First-principles data

At the the RPA on the rivals' mixture (on r2SCAN's orbitals) level, A15 Nb3Ga (space group Pm-3n) shows a RPA energy relative to competing phases of 54 meV/atom.